Calculated properties

With PET-MAD-S 1.6+D3(BJ) (machine-learned potential), we obtain for tetragonal ordered Zr<sub>0.25</sub>Ti<sub>0.75</sub>O<sub>2</sub> (space group P-4m2) a volume of the unit cell of 144.0 Å³ and a number of atoms in the cell of 12.
Calculations on monoclinic SiSSe (space group P2<sub>1</sub>/c) with BEEF-vdW yield a volume of the unit cell (Z = 4) of 337.0 Å³.
With HSE06, we obtain for tetragonal Ba<sub>10</sub>CaLa (space group I4/mmm) (remark: doubtful: it relaxed to a cell whose proportions differ from the given one's by over 8%) a volume of the unit cell of 1501 Å³, a number of atoms in the cell of 24 and a volume per atom of 62.52 Å³.
Calculations on tetragonal La<sub>3</sub>YO<sub>4</sub>F<sub>4</sub> (space group I4mm) with r2SCAN yield a volume of the unit cell (24 atoms) of 370.2 Å³ and a volume per atom of 15.42 Å³.
With r²SCAN+rVV10, we obtain for CsBr3 (space group Pnma) a volume of the unit cell (Z = 4) of 606.1 Å³.
With r²SCAN+rVV10, we obtain for TlTeBrF6 (space group R3m) a volume of the unit cell (hexagonal axes, 27 atoms) of 508.4 Å³.
Calculations on Al4Si2C5 (space group R-3m) with r2SCAN yield a volume of the unit cell (hexagonal axes, 33 atoms) of 363.7 Å³.
Calculations on Chevrel-phase Mo<sub>3</sub>Te<sub>4</sub> with r2SCAN yield a volume of the unit cell (hexagonal axes, 42 atoms) of 1110 Å³.
With PBEsol, we obtain for LiMg2O4 (space group Imma) a volume of the unit cell of 294.5 Å³ and a number of formula units Z of 4.
Calculations on triclinic Fe<sub>10</sub>CoNi (space group P-1) with HSE06 yield a volume of the unit cell of 145.1 Å³, a number of atoms in the cell of 12 and a volume per atom of 12.09 Å³.
Calculations on hexagonal Ba<sub>2</sub>PbBr<sub>3</sub>I<sub>3</sub> (space group P-62c) with PET-OMAD-S (machine-learned potential) yield a volume of the unit cell of 615.1 Å³ and a number of formula units Z of 2.
Calculations on orthorhombic VCoSi (space group Pnma) with PBEsol yield a volume of the unit cell (12 atoms) of 140.0 Å³.